Simulation summary

shandite Co₃Sn₂S₂ / r²SCAN / percentage change in lattice constant a for a volume change of 1% 0.35 / percent change in lattice parameter c per 1% change in volume 0.29